DFT results

Compound	Space group	Case	Theory	Remark	Result
Ru2MoGa	P4/mmm	-	r2SCAN	-	reflectivity for light of wavelength 450 nm 54 %; reflectivity for light of wavelength 550 nm 57 %; reflectivity for light of wavelength 633 nm 57 %; reflectivity for light of wavelength 650 nm 57 %
In3Ga4Sb7	R3m	-	PBEsol	-	elastic constant C44 22.39 GPa; polycrystalline Poisson's ratio ν (Hill average) 0.279; Vickers hardness (empirical model) 3.659 GPa; longitudinal sound velocity vl (polycrystalline) 3.748 km/s; isotropic aggregate VS 2.076 km/s; Debye temperature (elastic) 218.9 K
La4AsTe3	Cmmm	-	r2SCAN+rVV10, for its lowest face	-	specific surface energy 0.65 J/m²; work function 2.80 eV
ScCo6Sn6	P6/mmm	-	r2SCAN	-	heat of formation -0.02 eV atom⁻¹
Al5P3As2	Imm2	-	GFN1-xTB (tight binding)	-	bulk modulus 69 GPa
C16H14O4S	P-1	-	r2SCAN + SOC	-	spin splitting of the valence band 0.00 meV; spin-splitting coefficient αVB 0.00 eV Å; CB spin splitting 0.00 meV; linear spin-splitting coefficient of the conduction band 0.00 eV Å
KMgCuS2	P2/c	-	r2SCAN	doubtful	hole conductivity effective mass (directional harmonic mean) 1.032 m_0
Ca5VO6	C2/m	-	r2SCAN+U	-	average linear thermal expansion coefficient at 300 K 11.1 ×10⁻⁶ K⁻¹; linear thermal expansivity α averaged over the range 300–1000 K 12.5 ×10⁻⁶ K⁻¹; coefficient of thermal expansion at 300 K in the full quasiharmonic approximation 11.6 ×10⁻⁶ K⁻¹; Grüneisen parameter γ at 300 K 1.53; (∂P/∂T)_V at 300 K 4.0 MPa/K; zero-point lattice expansion ΔV/V 0.84 % of volume
MnTi2O5	C2/c	-	r2SCAN+U	-	heat of formation -2.98 eV atom⁻¹
Y3RuCu2	P4/mmm	-	r2SCAN	-	bulk modulus 86 GPa
Hf3Te2	I4/mmm	+1.5% axial strain in the [100] direction	vdW-DF2	-	computed energy gap 0.00 eV
CsNa2BiBr6	R3	biaxially strained by +2.4% in the (0001) plane, cell otherwise fixed	r2SCANh	-	computed energy gap 4.47 eV